Ag3FeV2O8 (space group C2/c) by r2SCAN+U => C44 24.2 GPa, C55 12.9 GPa, C66 33.1 GPa, C15 13.2 GPa, C25 8.3 GPa, C35 18.2 GPa